K3Nd(PO4)2 (space group No. 11) / r2SCAN (remark: has imaginary modes) / electronic dielectric constant 2.72 / n 1.65 / birefringence magnitude 0.044 / R (below E_g) 0.060 / electronic polarizability volume 17.5 Å³ per formula unit / wavenumber of the highest-lying longitudinal polar phonon 1124 cm^-1
film of amorphous B0.8Ti0.2O1.6 on GaN / dielectric-dependent PBE0 (remark: a learned potential made the glass) / calculated E_g,ins 7.388 eV
RbCl (space group Pm-3m) / HSE06 / calculated electronic band gap 6.50 eV; vs experimental value: RbCl (rocksalt, Fm-3m): band gap 8.2 eV (80 K, direct, Γ15(3/2)-Γ1 interband threshold, optical absorption)
lanthanum iridium phosphide (LaIr2P2) (space group No. 139) / r2SCAN / real part ε_1 of the complex permittivity for 633 nm light -2.1 / ε″(633 nm) 14
Ca2P2O7·H2O (space group No. 14) / r2SCAN / hydrogenic donor binding energy 238.07 meV / hydrogenic donor radius 4.9 Å / ε_static (point-charge screening) 6.6
wurtzite-structured ZnO (10−10) covered by Fe (110) / r2SCAN+rVV10 / interfacial distance 1.72 Å
barium calcium manganese telluride (BaCaMnTe3) (space group No. 62), temperature: 300 K / r2SCAN+rVV10 / lattice thermal conductivity along the a axis 0.83 W/(m·K) / κ_ph ∥ b 1.1 W/(m·K) / lattice thermal conductivity along [001] 0.72 W/(m·K)
Cs3AsO3 (space group P213) / r2SCAN+rVV10 / average atomic basin volume of cesium from Bader analysis 34.6 Å^3 / average atomic basin volume of arsenic from Bader analysis 22.5 Å^3 / average atomic basin volume of oxygen from Bader analysis 16.8 Å^3
In2SiF6 (space group No. 69) / r2SCAN+rVV10 / exfoliation energy 14.6 meV/Å² / per-atom exfoliation energy 35 meV/atom / monolayer ionization potential 6.30 eV / monolayer electron affinity 2.00 eV
indium gallium oxide (InGaO3) (space group No. 161), temperature: 300, carriers: electrons, doping: 19 / r2SCAN / P-wave modulus (AMSET input) 296 GPa
silver magnesium tin telluride (Ag2MgSnTe4) (space group No. 121) / r2SCAN+rVV10 and r2SCAN / ⟨ε_∞⟩ 9.54
calcium chromium oxide (CaCr2O4) (space group No. 59) / r2SCAN+U / square root of the per-axis mean-square displacement (MSD) of Ca at 0 K 0.046 Å / square root of the per-axis mean-square displacement (MSD) of Cr at 0 K 0.035 Å / square root of the per-axis mean-square displacement (MSD) of O at 0 K 0.051 Å